DFT (r2SCAN) gives a (101) slab of CdGeN2 [I-42d] (terminated by a half-occupied layer of N over Cd) an energy of occupied surface states above the valence band maximum of 0.28 eV and a direction-averaged surface stress (tensile positive) of -0.1 N/m. r2SCAN+rVV10 gives the (001) surface of K2PdSe2 [Immm] (ending in K over PdSe2) an energy of occupied surface states above the valence band maximum of 0.11 eV and a direction-averaged surface stress (tensile positive) of 0.1 N/m.